DFT results

PBEsol run on LaIrAs [I41md], +2% biaxial strain in the (100) plane finished: lowest optical phonon at the zone centre (negative if imaginary) = 59.21 cm⁻¹